[r2SCAN+SOC] hexagonal Mg₃CuAl₃Ge₂ (space group #189): unit cell volume (Z = 1) = 155.1 Å³, volume per atom = 17.24 Å³
[r2SCAN+rVV10] tetragonal AgCd₂InS₄ (space group #121): cell volume V (Z = 2) = 394.1 Å³
[BEEF-vdW] HfPtSSe3 (space group Pm): volume of the unit cell = 149.1 Å³, number of atoms in the cell = 6
[r2SCAN+U] monoclinic SrSnVO₅ (space group #15): unit cell volume = 441.0 Å³, number of formula units Z = 4
[PBE+D3] alpha-Ta2C (space group P-3m1): unit cell volume = 40.92 Å³, number of atoms in the cell = 3
[PET-MAD-S 1.6 (machine-learned potential)] monoclinic TaNbP₂ (space group #5): volume of the conventional unit cell = 126.8 Å³, number of formula units Z = 2, volume per atom = 15.85 Å³
[DFT (r2SCAN)] BaPt2B2C (space group I4/mmm): unit cell volume (Z = 2) = 170.9 Å³
[HSE06+D3] HeHg3 (space group P63/mmc): cell volume = 185.6 Å³, number of formula units Z = 2
[SevenNet-0 (machine-learned potential)] tetragonal Fe₂Pd₃Zn (space group #123): unit cell volume = 85.70 Å³, number of formula units Z = 1, volume per atom = 14.28 Å³
[SevenNet-0 (machine-learned potential)] CaCrF6 (space group Fm-3m): unit-cell volume (Z = 4) = 563.0 Å³, volume per atom = 17.59 Å³
[r2SCAN+rVV10] Rb2PdUO5 (space group P4/mmm): cell volume V = 144.1 Å³, number of formula units Z = 1, volume per atom = 16.01 Å³
[DFT (PBEsol)] tetragonal ZnTa₄In₅ (space group #123): unit cell volume (Z = 1) = 190.9 Å³, volume per atom = 19.09 Å³
[MACE-MPA-0+D3(BJ) (machine-learned potential)] wurtzite cadmium telluride (space group #186): unit-cell volume (4 atoms) = 140.6 Å³
[hybrid DFT (HSE06)] LiMg3W2Pd18 (space group I4mm): cell volume (48 atoms) = 721.4 Å³, volume per atom = 15.03 Å³
[DFT (r2SCAN)] cubic Ru₃Ge₇ (space group #229): volume of the conventional unit cell = 653.6 Å³, number of atoms in the cell = 40
[DFT (r2SCAN)] KAgAcScSe4 (space group P2/m): cell volume (8 atoms) = 220.0 Å³, volume per atom = 27.50 Å³
[r2SCAN+rVV10] cubic Tl₃RhF₆ (space group #225): cell volume = 725.6 Å³, number of formula units Z = 4
[DFT (PBEsol)] tetragonal Au₄Cu₃Zn (space group #139): unit cell volume = 231.5 Å³, number of formula units Z = 2
[DFT (r2SCAN)] orthorhombic Cd₄HgS₄Te (space group #44): cell volume V = 545.9 Å³, number of formula units Z = 2
[DFT (PBEsol)] orthorhombic CoPtNiSi₃ (space group #25): cell volume V (Z = 1) = 80.45 Å³
[DFT (r2SCAN)] alpha-MgH2 (space group P42/mnm): cell volume = 60.30 Å³, number of formula units Z = 2, volume per atom = 10.05 Å³
[DFT (PBEsol)] 2H-gallium phosphide: cell volume = 80.39 Å³, number of atoms in the cell = 4
[DFT (PBEsol)] L12 Ni₃Fe: volume of the conventional unit cell = 42.44 Å³, number of formula units Z = 1
[MACE-MPA-0 (machine-learned potential)] monoclinic HfNbO₄ (space group #12): cell volume V = 326.4 Å³, number of atoms in the cell = 24